DFT results

* NiSc2O4 (space group P4122), neutral oxygen vacancy: r2SCAN+U ΔM_tot per vacancy 0.00 μB
* Hf4BN3 (space group Pm-3m), neutral nitrogen vacancy: r²SCAN ΔM_tot per vacancy 0.00 μB